Calculated properties

Task: estimate the GGA-PBEsol result for the (102) face of calcium nickel nitride (space group P42/mmc) (spin-paired calculation).
Answer: surface energy γ 1.5 J m-2